Simulation summary

According to MS1, a (010) film of InAuZrTe3 (about 8 Å thick (on the ordered crystal's own axes)) has a work function φ of 3.99 eV.
According to r2SCAN, Ag4 In2 Zn1 [C2/m] has an ε′(633 nm) of -20 and an imaginary part of the dielectric constant at a wavelength of 633 nm of 20.
At the r2SCAN+rVV10 level, ordered CuGa0.5Al0.5Te2 [I-4] (at 300 K) shows a lattice thermal conductivity κ_L in the a direction of 12 W m-1 K-1, a κ_L along b of 12 W m-1 K-1 and a LTC along the c-axis of 12 W m-1 K-1.
At the LDA level, the (110) surface of SnGe2Se2Te [Cmc21] (11.4 Å film) shows a surface ionization potential (IP) of 4.76 eV.